Sn3PbGe2Si2 [C2] was studied in LAK (remark: doubtful: it includes the strain energy of another functional's geometry), where its alloy formation enthalpy from the I212121 parent compounds Sn2GeSi and Pb2GeSi equals 1.457 meV/atom.